HSE06+SOC predicts that n-type carriers in Sc2(CN2)3 [R-3c, #167] has a Seebeck coefficient at 300 K (doping 1e+18 per cm³) of -751 μV/K, a Seebeck coefficient at 300 K (doping 1e+19 per cm³) of -552 μV/K, a Seebeck coefficient at 300 K (doping 1e+20 per cm³) of -355 μV/K and a Seebeck coefficient at 300 K (doping 1e+21 per cm³) of -162 μV/K.
r²SCAN+rVV10 gives ZnO a magnetic moment of 0.00 μB/atom. Experimentally, ZnO (P63mc) has a saturation moment per atom of 0.0045 μB (298 K, defect-induced, 480 nm sputtered oxygen-tuned film; thicker films diamagnetic, SQUID magnetometry).
r²SCAN+rVV10 predicts that C4H12F6N10Si [P-1, #2] has a formation energy of -0.91 eV/atom.
r2SCAN gives ordered Pd8Sb0.5P2.5 [P-1, #2] a states at the Fermi level per eV per atom of its element (Pd 4d) of 0.28, a states at the Fermi level per eV per atom of its element (Sb 5s) of 0.075, a states at the Fermi level per eV per atom of its element (Sb 5p) of 0.46 and a states at the Fermi level per eV per atom of its element (P 3p) of 0.43.
r²SCAN+SOC predicts that holes in NiHf2S4 [Cm] (remark: The undoped crystal's own electrons and holes change the coefficient by 10 μV/K or more up to 10¹⁸ per cm³ at 300 K, up to 10¹⁹ at 600 K and up to 10²⁰ at 900 K, and the second set's often at heavier doping and lower temperature too. Those values, of which some even have their sign reversed, hang on the gap, and on giving electrons and holes the same relaxation time. r2SCAN usually makes a gap too narrow. HSE06 gives these bands a gap of 0.88 eV) has a Seebeck coefficient at 600 K (doping 1e+18 per cm³) of -11 μV/K, a Seebeck coefficient at 600 K (doping 1e+19 per cm³) of 156 μV/K, a Seebeck coefficient at 600 K (doping 1e+20 per cm³) of 172 μV/K and a Seebeck coefficient at 600 K (doping 1e+21 per cm³) of 93 μV/K.
r²SCAN+rVV10 with HSE06 band edges predicts that a SnF4(001)/MoSe2(0001) junction, lattice match 2 has a valence offset (film less substrate) of -5.12 eV and a conduction offset (film less substrate) of -0.975 eV.
r²SCAN+rVV10 gives CuSeO4·5H2O [P-1, #2] a log moment slope with log volume of 0.01 and a hydrostatic bulk modulus of 36.4 GPa.
r2SCAN gives Sr2MgPd2Al [Ibam] a width of hyperbolic range of 0.00 eV and a mean interband ε2 from 800 to 2500 nm of 33.
r²SCAN with HSE06 band edges gives an aluminum-on-zirconium substitution in Na2CaZrSi2O7F2 [P2_1/c, #14] (remark: further charges may be stable) a transition level above valence band (0/-1) of 1.93 eV and a transition level below conduction band (0/-1) of 4.81 eV.
r²SCAN with HSE06 band edges gives a sulfur-on-nitrogen substitution in Hf3O3N2 [Cmcm, #63] a unpaired electrons (charge +1) of 0.00, a unpaired electrons (charge -1) of 0.00 and a unpaired electrons (charge -2) of 1.
r²SCAN+rVV10 predicts that KNaPu2Br8 [P2/m, #10] has an electron density of states mass of 21 m_e, an effective density of conduction states at 300 K of 2.4e+21 per cm³, a distance to the next conduction band of its spin of 0.00 eV, a hole density of states mass of 30 m_e, an effective density of valence states at 300 K of 4.2e+21 per cm³ and a distance to the next valence band of its spin of 0.00 eV.
r²SCAN+rVV10 predicts that RbLuSe2(10-14) on top of CsAu(110) has a work of separation of 0.42 J/m², a shortest distance across of 2.94 Å and an interface dipole of 0.67 eV.
HSE06+SOC gives holes in Pb7SnTe8 [Fm-3m, #225] a Seebeck coefficient at 900 K (doping 1e+18 per cm³) of -36 μV/K, a Seebeck coefficient at 900 K (doping 1e+19 per cm³) of 54 μV/K, a Seebeck coefficient at 900 K (doping 1e+20 per cm³) of 236 μV/K and a Seebeck coefficient at 900 K (doping 1e+21 per cm³) of 102 μV/K.
r2SCAN gives Hg2Tl7 [P-3m1, #164] a permittivity at 633 nm (ε1) of -21 and a permittivity at 633 nm (ε2) of 16.
r2SCAN predicts that TiCrRhZn [F-43m] has an elastic constant (C11) of 238 GPa, an elastic constant (C12) of 128 GPa and an elastic constant (C44) of 115 GPa.
r²SCAN shifted to the HSE06 gap gives NaBaPdH3 [P6_3/mmc, #194] a refractive index at 589 nm (across c) of 2.40 and a refractive index at 589 nm (along c) of 2.69.